DFT results

Crystal, Space group, Theory, Formation energy [eV/atom]
Al(C2N3)(CN2), Pmma, r2SCAN+rVV10, -0.10